DFT results

| compound | space group | theory | result |
|---|---|---|---|
| CuCoRu6 | #200 | r2SCAN | volume of the conventional unit cell (Z = 1) 106.9 Å³ |
| CoTeO4 | #109 | r2SCAN+U+rVV10 | unit cell volume (24 atoms) 265.2 Å³ |